DFT results

We ran SOGGA on CsAgAlF₆ (space group C2) and found that its conventional cell volume is 328.1 Å³, its number of atoms in the cell is 18 and its volume per atom is 18.23 Å³.
When SrBr₂ (strontium bromide) (space group P3̄m1) is calculated with r2SCAN, the conventional cell volume (Z = 1) is 116.7 Å³ and the volume per atom is 38.90 Å³.
When Hf₂TiS₆ (space group C2/m) is calculated with PET-MAD-S 1.6+D3(BJ) (machine-learned potential), the unit cell volume (Z = 2) is 382.6 Å³.
We ran r2SCAN on Mn₂Te₃ (space group P2₁/m) and found that its unit-cell volume (Z = 2) is 267.6 Å³.
When open-framework Si (Si24) (space group Cmcm) is calculated with r2SCAN, the cell volume V is 522.4 Å³ and the number of atoms in the cell is 24.
When Nb₄V₂Mo₃ (space group P3̄m1) is calculated with PET-OMat-S (machine-learned potential), the volume of the conventional unit cell is 147.2 Å³ and the number of formula units Z is 1.
When MgPtO3 (space group R-3) is calculated with r2SCAN, the volume of the unit cell (hexagonal axes) is 322.8 Å³ and the number of atoms in the cell is 30.
We ran PBEsol on Sc₄InBN₆ (space group P3m1) and found that its unit-cell volume (12 atoms) is 157.8 Å³.
When Mg₆NiO₈ (space group Fm3̄m) is calculated with r2SCAN+U, the unit cell volume (60 atoms) is 577.2 Å³.
When Ca₂Cr₂O₇ (space group P1̄) is calculated with r2SCAN+U, the cell volume (Z = 2) is 283.1 Å³.
We ran rSCAN on Pt (platinum) (space group Fm3̄m) and found that its unit cell volume is 61.37 Å³, its number of atoms in the cell is 4 and its volume per atom is 15.34 Å³.
We ran PBEsol on ordered W₀.₁₂₅Mo₀.₈₇₅ (space group I4/mmm) and found that its volume of the conventional unit cell (16 atoms) is 246.1 Å³ and its volume per atom is 15.38 Å³.
We ran PBE on Mn₂B₂C (space group Cmcm) and found that its volume of the conventional unit cell (20 atoms) is 160.2 Å³.
When PbAs₂S₄ (space group Pnma) is calculated with PET-MAD-S 1.6 (machine-learned potential), the cell volume (Z = 4) is 668.1 Å³.
We ran r2SCAN+U on CoF₂ (cobalt fluoride) (space group Pnma) and found that its cell volume is 144.5 Å³ and its number of formula units Z is 4.
We ran optB86b-vdW on AuGaAl (space group F4̄3m) and found that its cell volume (Z = 4) is 222.6 Å³ and its volume per atom is 18.55 Å³.
We ran LDA on CaCN2 (space group R-3m) and found that its volume of the unit cell (hexagonal axes) is 164.2 Å³, its number of atoms in the cell is 12 and its volume per atom is 13.69 Å³.
We ran MACE-MPA-0 (machine-learned potential) on InAl₂BP₄ (space group P3m1) and found that its unit-cell volume is 159.2 Å³, its number of formula units Z is 1 and its volume per atom is 19.90 Å³.
We ran HSE06 on wolframite-type scandium tantalate and found that its cell volume V is 140.0 Å³ and its number of atoms in the cell is 12.
We ran OFR2 on ZrCu2Ga (space group Fm-3m) and found that its cell volume (Z = 4) is 232.4 Å³.
We ran r2SCAN on AgZnAsO₄ (space group P6₃) and found that its unit-cell volume (42 atoms) is 590.1 Å³.
We ran HSEsol on Ag2HgO2 (space group P43212) and found that its unit cell volume (Z = 4) is 317.8 Å³ and its volume per atom is 15.89 Å³.
When BaB2ZrO6 (space group R-3) is calculated with PBEsol, the conventional cell volume (hexagonal axes, 30 atoms) is 389.4 Å³.
When LiCu₂PS₄ (space group I4̄2m) is calculated with HSE06, the cell volume V is 291.0 Å³ and the number of formula units Z is 2.